r2SCAN run on tetragonal Pb2SnTiO6 (lead tin titanium oxide) (space group #123) finished: unit cell volume (Z = 1) = 129.3 Å³
mBEEF run on orthorhombic WMo3 intermetallic (space group #71) finished: unit-cell volume = 123.1 Å³, number of atoms in the cell = 8
r2SCAN run on cubic Cs2NaAsF6 (space group #225) finished: unit-cell volume = 693.8 Å³, number of formula units Z = 4
r2SCAN run on rock-salt ScS (space group Fm-3m) finished: conventional cell volume (8 atoms) = 141.5 Å³
PBE+D3(BJ) run on BiVTe4 (space group Pmn21) finished: volume of the unit cell = 342.7 Å³, number of formula units Z = 2
SOGGA run on CaCu5 (space group F-43m) finished: unit cell volume (24 atoms) = 333.9 Å³
r2SCAN run on orthorhombic LaAgH2 (lanthanum silver hydride) (space group #63) finished: unit cell volume = 238.7 Å³, number of formula units Z = 4
r2SCAN run on monoclinic La47MgNi15C (lanthanum magnesium nickel carbide) (space group #8) finished: unit-cell volume (Z = 2) = 3850 Å³, volume per atom = 30.08 Å³
r²SCAN+U run on trigonal AgMnScCl6 (silver manganese scandium chloride) (space group #163) finished: volume of the conventional unit cell (Z = 2) = 429.5 Å³, volume per atom = 23.86 Å³
SevenNet-l3i5 (machine-learned potential) run on CdMgTe2 (space group P3m1) finished: unit-cell volume = 142.1 Å³, number of formula units Z = 1
r2SCAN run on Na2Ho2B2TeO10 (space group P21/c) finished: volume of the conventional unit cell = 404.9 Å³, number of atoms in the cell = 34
ωB97X run on rhombohedral CsKNb2O6 (cesium potassium niobium oxide) (space group #160) finished: unit cell volume (hexagonal axes) = 435.7 Å³, number of formula units Z = 3